r2SCAN+rVV10 run on CaAu2SnSe4 (calcium gold tin selenide) [I222, orthorhombic] finished: electron m* (∥ a) = 0.31 m_e, electron effective mass along the b axis = 0.38 m_e, m_e*[001] = 1.4 m_e
r2SCAN+rVV10 run on film of InOF(011) on LaP(100) finished: work of separation W_sep = 0.97 J/m², shortest film–substrate distance = 2.41 angstrom, dipole-induced potential shift at the interface = 0.43 eV
r2SCAN run on Yb2Au intermetallic [Pnma, orthorhombic] finished: absorption cross section per unit volume of a small sphere in water from 400 to 700 nm = 24 μm²/μm³, absorption cross section per unit volume of a small sphere in water from 700 to 1350 nm = 6.4 μm²/μm³
HSE06 run on LuVO3 perovskite finished: calculated smallest direct gap = 2.47 eV
HSE06+SOC run on interface of Si1−xGex (x = 0.96875) with GaAs1−xSbx (x = 0.25) grown on Ge(110) finished: VBM of Si0.03125Ge0.96875 relative to GaAs0.75Sb0.25 = 0.180 eV, calculated bandgap of Si0.03125Ge0.96875 = 0.724 eV, calculated bandgap of GaAs0.75Sb0.25 = 0.961 eV
HSE06+D3 run on AlIn3Br12 (aluminum indium bromide) [C2, monoclinic], +2.4% (100) biaxial strain finished: mean atomic volume = 33 Å³ per atom
r2SCAN+rVV10 shifted to the HSE06 gap run on InGeS3 [C2/m, monoclinic] finished: static index of refraction (electronic only) = 2.69, optical permittivity ε_opt = 7.22, refractive index n (λ = 589 nm) = 2.86, zero-frequency electronic birefringence Δn(0) = 0.066, birefringence at 589 nm = 0.082, absorption threshold for vertical transitions at α = 1 μm⁻¹ = 1.75 eV
r2SCAN run on Nb5Sb4 (niobium antimonide) [I4/m, tetragonal] (remark: metallic, and in good metals electrons carry most of the heat) finished: electronic contribution to the thermal conductivity at 300 K (Wiedemann–Franz law) = 14 W/mK, bulk-to-shear modulus ratio = 1.97, longitudinal sound velocity = 4.54 km/s, transverse wave speed c_T = 2.50 km/s, Debye sound velocity v_D = 2.78 km/s, θ_D = 298 K, minimal lattice thermal conductivity (k_min) = 0.69 W/mK